Calculated properties

* YScSi4CN6 in P63mc: r²SCAN volume of the unit cell 292.5 Å³, number of atoms in the cell 26
* Hf3ZrO8 in P-43m: PET-OMat-S (machine-learned potential) unit-cell volume 133.4 Å³, number of formula units Z 1, volume per atom 11.11 Å³
* IrNiCu2 in P4mm: vdW-DF3-opt1 cell volume (4 atoms) 47.87 Å³
* Ba₄AgIn in P4/mmm, tetragonal: PET-OMat-S (machine-learned potential) conventional cell volume (6 atoms) 277.8 Å³